Calculations on Rh3Au2In8 (space group Cmmm) with DFT-r2SCAN yield a maximum ρλ over the transport axes of 17.4 ×10⁻¹⁶ Ω m².
Calculations on ZrPd8Sn2 (space group C2/m) with DFT-r2SCAN yield a maximum ρλ over the transport axes of 27.8 ×10⁻¹⁶ Ω m².